MnRhCoSi (manganese rhodium cobalt silicide) (F-43m) by OFR2 -> unit cell volume (16 atoms) 191.9 Å³
Nb14IrAl6C7 (P63/m) by r2SCAN meta-GGA -> conventional cell volume 816.5 Å³, number of atoms in the cell 56, volume per atom 14.58 Å³
Ta-Nb-Co-Al compound TaNbCo6Al4 (I4/mmm) by DFT (PBEsol) -> volume of the conventional unit cell 289.0 Å³, number of atoms in the cell 24
AlGaO3 (R3c) by DFT (PBE) -> unit cell volume (hexagonal axes) 285.3 Å³, number of formula units Z 6
BaCa4O5 (barium calcium oxide) (C2/m) by rigid-ion Morse (force field) -> volume of the conventional unit cell (20 atoms) 297.4 Å³
α-NbPd3 by PET-OMat-S (machine-learned potential) -> cell volume V 125.3 Å³, number of atoms in the cell 8
Pb2ZrSnSe6 (lead zirconium tin selenide) (Cm) by r2SCAN meta-GGA -> cell volume 677.0 Å³, number of atoms in the cell 20
SnCdZnSe3 (tin cadmium zinc selenide) (Imm2) by DFT (PBEsol) -> unit cell volume (12 atoms) 344.3 Å³
Ti4Ta3VMn2 (Amm2) by r2SCAN meta-GGA -> unit cell volume 309.8 Å³, number of formula units Z 2, volume per atom 15.49 Å³
BaCl2F2Pb (P4/nmm) by r²SCAN+rVV10 -> volume of the unit cell (12 atoms) 257.4 Å³, volume per atom 21.45 Å³
Fe5Co2Ni5 (C2/m) by r2SCAN meta-GGA -> unit cell volume (24 atoms) 268.0 Å³, volume per atom 11.17 Å³
cubic vanadium carbide by DFT (PBEsol) -> volume of the conventional unit cell 69.87 Å³, number of formula units Z 4, volume per atom 8.733 Å³
HfZrCN (Pmm2) by PET-OMat-S (machine-learned potential) -> unit cell volume (8 atoms) 98.89 Å³
NaZnAs (sodium zinc arsenide) (P-6m2) by PBEsol+D3(BJ) -> unit cell volume (3 atoms) 63.15 Å³, volume per atom 21.05 Å³
Pb2ScOsO6 (C2/m) by r2SCAN meta-GGA -> unit cell volume 260.0 Å³, number of atoms in the cell 20, volume per atom 13.00 Å³
O8Si3Ti (P3m1) by SevenNet-l3i5 (machine-learned potential) -> unit cell volume (Z = 1) 228.2 Å³